First-principles data

zinc-blende GaSb [F-43m] | PET-MAD-S 1.6+D3(BJ) (machine-learned potential) | volume of the conventional unit cell (Z = 4) 227.3 Å³